DFT results

Task: estimate the LAK result for SnSi5 [P-3m1, no. 164].
Answer: unit-cell volume 270.5 Å³, number of formula units Z 2 and volume per atom 22.54 Å³

Task: estimate the HSE06 hybrid DFT result for TlSr2SbO6 [R3].
Answer: unit cell volume (hexagonal axes, 30 atoms) 450.9 Å³ and volume per atom 15.03 Å³

Task: estimate the SevenNet-0 (machine-learned potential) result for IrPt2AgO6 [R3, no. 146].
Answer: cell volume V (hexagonal axes) 358.1 Å³ and number of atoms in the cell 30

Q: What does HSE06+D3(BJ) give for TiO2 [R3m, no. 160]?
A: The cell volume V (hexagonal axes, 9 atoms) is 97.27 Å³.